DFT results

DFT (r2SCAN) gives Pb₂Pt₂Ba (P2₁/m) a volume of the unit cell of 260.8 Å³, a number of formula units Z of 2 and a volume per atom of 26.08 Å³.
DFT (r2SCAN) gives Cu₂AuCd₃Mg₂ (C222) a volume of the unit cell (Z = 2) of 276.0 Å³.